Computed values

NaH2PO4·H2O (No. 33) | DFT (r2SCAN) | electric field gradient V_zz at Na: 0.57 ×10²¹ V/m² | EFG asymmetry (Na): 0.52 | modulus of the sodium nuclear quadrupole coupling e²Qq/h: 1.43 MHz | highest Na NQR frequency: 0.744 MHz | electric field gradient V_zz at P: -4.11 ×10²¹ V/m² | EFG asymmetry (P): 0.55
Y3Rh2Ge2 (No. 57) | DFT (r2SCAN) | electric field gradient V_zz at Rh: 14.2 ×10²¹ V/m² | EFG asymmetry (Rh): 0.31
Ta2NbIn (No. 123) | DFT (r2SCAN) | electric field gradient V_zz at Ta: -9.45 ×10²¹ V/m² | EFG asymmetry (Ta): 0.00 | modulus of the tantalum nuclear quadrupole coupling e²Qq/h: 725 MHz | highest Ta NQR frequency: 155 MHz | electric field gradient V_zz at Nb: 10.1 ×10²¹ V/m² | EFG asymmetry (Nb): 0.00
BaNd2In2O7 (P42/mnm) | DFT (r2SCAN) | electric field gradient V_zz at Ba: -14.5 ×10²¹ V/m² | EFG asymmetry (Ba): 0.35 | modulus of the barium nuclear quadrupole coupling e²Qq/h: 82.6 MHz | highest Ba NQR frequency: 42.2 MHz | electric field gradient V_zz at In: 4.80 ×10²¹ V/m² | EFG asymmetry (In): 0.43